Simulation summary

calcite-type VBO3 (space group R-3c) by MACE-MPA-0 (machine-learned potential) → unit-cell volume (hexagonal axes) 280.8 Å³, number of formula units Z 6, volume per atom 9.360 Å³